Task: estimate the PBEsol result for NbMoPt6 [P4/mmm, #123].
Answer: unit cell volume 122.3 Å³ and number of formula units Z 1